First-principles data

formula & symmetry & functional & electronic specific heat coefficient C_el/T [mJ/(mol K²)] \\
\hline
intermetallic TiFeNi2 & I4/mmm & PBEsol+DMFT & 55.40 \\
intermetallic Ta6PdSn & P3 & PBEsol+DMFT & 23.768 \\
Ca3NiIn3Ge2 & P-62m & PBEsol+DMFT & 5.364 \\
Sc2OsNi & P4/mmm & PBEsol+DMFT & 3.852 \\
intermetallic TaVPd4Ni2 & C222 & PBEsol+DMFT & 20.080 \\
intermetallic CaCo4In6 & I-42m & PBEsol+DMFT & 59.39 \\
CoNiAgSb4 (cobalt nickel silver antimonide) & C2/m & PBEsol+DMFT & 10.570 \\
intermetallic Co2Cu3In5 & P3m1 & PBEsol+DMFT & 46.76 \\